Calculated properties

[r2SCAN] cubic Al16Hf6Os7 [Fm-3m]: elastic constant (C11) = 231 GPa, elastic constant (C12) = 148 GPa, elastic constant (C44) = 116 GPa
[r2SCAN] orthorhombic AlHo2Ni2 [Immm]: elastic constant (C11) = 167 GPa, elastic constant (C12) = 68.8 GPa, elastic constant (C13) = 84.3 GPa, elastic constant (C22) = 172 GPa, elastic constant (C23) = 58.1 GPa, elastic constant (C33) = 145 GPa
[r2SCAN] monoclinic ordered BeSiAs1.5P0.5 [C2]: elastic constant (C46) = 0.4 GPa
[r2SCAN] orthorhombic IrMn5 [Amm2]: elastic constant (C11) = 253 GPa, elastic constant (C12) = 49.0 GPa, elastic constant (C13) = 40.6 GPa, elastic constant (C22) = 175 GPa, elastic constant (C23) = 107 GPa, elastic constant (C33) = 175 GPa
[r2SCAN] rhombohedral KO12Sb3Zn4 [R3]: elastic constant (C15) = -10.3 GPa
[r2SCAN] monoclinic O5Pb2Te [C2/c]: elastic constant (C44) = 27.8 GPa, elastic constant (C55) = 52.6 GPa, elastic constant (C66) = 29.3 GPa, elastic constant (C15) = -8.7 GPa, elastic constant (C25) = 14.5 GPa, elastic constant (C35) = -9.8 GPa
[r2SCAN] monoclinic ScZr5 [Cm]: elastic constant (C11) = 149 GPa, elastic constant (C12) = 54.4 GPa, elastic constant (C13) = 63.3 GPa, elastic constant (C22) = 155 GPa, elastic constant (C23) = 52.8 GPa, elastic constant (C33) = 148 GPa
[r2SCAN] orthorhombic AgCdO4V [Pnma]: elastic constant (C11) = 147 GPa, elastic constant (C12) = 81.5 GPa, elastic constant (C13) = 84.0 GPa, elastic constant (C22) = 154 GPa, elastic constant (C23) = 82.3 GPa, elastic constant (C33) = 145 GPa
[r2SCAN] monoclinic Ag2Ca8In [Cm]: elastic constant (C44) = 17.2 GPa, elastic constant (C55) = 8.0 GPa, elastic constant (C66) = 14.2 GPa, elastic constant (C15) = -2.9 GPa, elastic constant (C25) = 0.8 GPa, elastic constant (C35) = -2.0 GPa
[r2SCAN] AgRuO3 [R-3c] (remark: elastically unstable): elastic constant (C11) = 200 GPa, elastic constant (C12) = 111 GPa, elastic constant (C13) = 77.0 GPa, elastic constant (C33) = 123 GPa, elastic constant (C44) = -1.2 GPa, elastic constant (C14) = -5.4 GPa
[r²SCAN+U] double perovskite CrNbO6Sr2: elastic constant (C11) = 351 GPa, elastic constant (C12) = 94.7 GPa, elastic constant (C44) = 102 GPa
[r²SCAN+rVV10] monoclinic Br2F10Ge [P21/c]: elastic constant (C11) = 39.0 GPa, elastic constant (C12) = 17.1 GPa, elastic constant (C13) = 14.3 GPa, elastic constant (C22) = 23.3 GPa, elastic constant (C23) = 17.3 GPa, elastic constant (C33) = 30.8 GPa
[r2SCAN] orthorhombic BiBrO2Sr [Cmcm]: elastic constant (C11) = 107 GPa, elastic constant (C12) = 21.0 GPa, elastic constant (C13) = 26.3 GPa, elastic constant (C22) = 46.4 GPa, elastic constant (C23) = 22.5 GPa, elastic constant (C33) = 135 GPa
[r²SCAN+U] V2SiO5 [Fddd]: elastic constant (C11) = 370 GPa, elastic constant (C12) = 175 GPa, elastic constant (C13) = 137 GPa, elastic constant (C22) = 326 GPa, elastic constant (C23) = 134 GPa, elastic constant (C33) = 250 GPa
[r²SCAN+rVV10] L11 silver antimony ditelluride: elastic constant (C11) = 87.9 GPa, elastic constant (C12) = 40.5 GPa, elastic constant (C13) = 46.7 GPa, elastic constant (C33) = 73.5 GPa, elastic constant (C44) = 25.4 GPa, elastic constant (C14) = 8.7 GPa
[r2SCAN] Y7ScO12 [C2/c]: elastic constant (C11) = 248 GPa, elastic constant (C12) = 113 GPa, elastic constant (C13) = 95.1 GPa, elastic constant (C22) = 227 GPa, elastic constant (C23) = 112 GPa, elastic constant (C33) = 242 GPa
[r²SCAN+rVV10] La5As4Se [Immm]: elastic constant (C11) = 129 GPa, elastic constant (C12) = 23.7 GPa, elastic constant (C13) = 66.7 GPa, elastic constant (C22) = 174 GPa, elastic constant (C23) = 23.7 GPa, elastic constant (C33) = 127 GPa
[r2SCAN] NbCoRh [Cmcm]: elastic constant (C11) = 303 GPa, elastic constant (C12) = 165 GPa, elastic constant (C13) = 183 GPa, elastic constant (C22) = 297 GPa, elastic constant (C23) = 161 GPa, elastic constant (C33) = 271 GPa
[r2SCAN] tetragonal AgMg4Sc3 [P4/mmm]: elastic constant (C11) = 73.7 GPa, elastic constant (C12) = 43.3 GPa, elastic constant (C13) = 47.5 GPa, elastic constant (C33) = 64.3 GPa, elastic constant (C44) = 50.9 GPa, elastic constant (C66) = 57.5 GPa
[r2SCAN] orthorhombic AlIr2Zr2 [Immm]: elastic constant (C11) = 261 GPa, elastic constant (C12) = 124 GPa, elastic constant (C13) = 171 GPa, elastic constant (C22) = 380 GPa, elastic constant (C23) = 96.2 GPa, elastic constant (C33) = 251 GPa
[r²SCAN+U+rVV10] C4H20MnN4O18V6 [P-1]: elastic constant (C45) = -3.3 GPa, elastic constant (C46) = 0.5 GPa, elastic constant (C56) = 3.4 GPa
[r2SCAN] monoclinic La3Ni2Sn4 [C2/m]: elastic constant (C46) = 4.1 GPa
[r2SCAN] monoclinic S2Sc3Te2 [C2/m]: elastic constant (C44) = 25.9 GPa, elastic constant (C55) = 47.1 GPa, elastic constant (C66) = 34.3 GPa, elastic constant (C15) = -11.9 GPa, elastic constant (C25) = -6.6 GPa, elastic constant (C35) = 20.1 GPa
[r²SCAN+rVV10] trigonal GeI2La2 [P-3m1]: elastic constant (C11) = 59.2 GPa, elastic constant (C12) = 18.3 GPa, elastic constant (C13) = 11.9 GPa, elastic constant (C33) = 30.2 GPa, elastic constant (C44) = 8.1 GPa, elastic constant (C14) = -0.8 GPa
[r2SCAN] monoclinic Cu2HfS3 [P21/m]: elastic constant (C44) = 31.5 GPa, elastic constant (C55) = 14.3 GPa, elastic constant (C66) = 19.3 GPa, elastic constant (C15) = 0.3 GPa, elastic constant (C25) = 3.2 GPa, elastic constant (C35) = -2.4 GPa
[r2SCAN] rhombohedral Ge2NiRh4 [R-3m]: elastic constant (C11) = 332 GPa, elastic constant (C12) = 161 GPa, elastic constant (C13) = 137 GPa, elastic constant (C33) = 336 GPa, elastic constant (C44) = 79.8 GPa, elastic constant (C14) = -0.5 GPa
[r²SCAN+rVV10] monoclinic SiTe2 (silicon ditelluride) [P21/c]: elastic constant (C44) = 15.7 GPa, elastic constant (C55) = 3.4 GPa, elastic constant (C66) = 14.6 GPa, elastic constant (C15) = 2.8 GPa, elastic constant (C25) = -2.3 GPa, elastic constant (C35) = -3.4 GPa
[r²SCAN+rVV10 and r²SCAN] orthorhombic SiSe (silicon monoselenide) [Cmc21]: elastic constant (C11) = 152 GPa, elastic constant (C12) = 17.4 GPa, elastic constant (C13) = 3.0 GPa, elastic constant (C22) = 27.7 GPa, elastic constant (C23) = 6.9 GPa, elastic constant (C33) = 102 GPa
[r2SCAN] hexagonal As2MnSc6 [P-62m]: elastic constant (C11) = 148 GPa, elastic constant (C12) = 46.6 GPa, elastic constant (C13) = 49.7 GPa, elastic constant (C33) = 99.1 GPa, elastic constant (C44) = 60.9 GPa
[r2SCAN] monoclinic K2Mo3O10 (dipotassium trimolybdate) [C2/c]: elastic constant (C46) = -2.3 GPa
[r2SCAN] pre-perovskite PbTiO3 [I4/m]: elastic constant (C11) = 91.0 GPa, elastic constant (C12) = 30.6 GPa, elastic constant (C13) = 55.0 GPa, elastic constant (C33) = 210 GPa, elastic constant (C44) = 45.9 GPa, elastic constant (C66) = 42.4 GPa
[r2SCAN] SiO2 [C2221]: elastic constant (C44) = 35.2 GPa, elastic constant (C55) = 27.1 GPa, elastic constant (C66) = 17.1 GPa